DFT results

AuZr₂ (I4/mmm); SevenNet-l3i5 (machine-learned potential); unit cell volume (Z = 2) 128.7 Å³
BaAgGa (P6̄m2); r²SCAN+rVV10; unit cell volume 85.32 Å³; number of formula units Z 1; volume per atom 28.44 Å³
ordered ZnS₀.₅Se₀.₅ (R3m); PET-OMAD-S (machine-learned potential); unit cell volume (hexagonal axes, 12 atoms) 249.0 Å³
Hf4TaVNb2N8 (Fmm2); DFT (PBEsol); cell volume V (64 atoms) 680.5 Å³
YNi₂GeSb (Fmm2); DFT (PBEsol); unit cell volume 344.9 Å³; number of atoms in the cell 20
YIn₂N₃ (Immm); PET-MAD-S 1.6 (machine-learned potential); cell volume V (Z = 2) 159.2 Å³
Sc₈Hf₂N₉ (P1̄); DFT (r2SCAN); conventional cell volume 229.5 Å³; number of atoms in the cell 19
ordered Sc₀.₆In₀.₄N (R3̄m); PET-OMAD-S (machine-learned potential); conventional cell volume (hexagonal axes) 351.0 Å³; number of atoms in the cell 30; volume per atom 11.70 Å³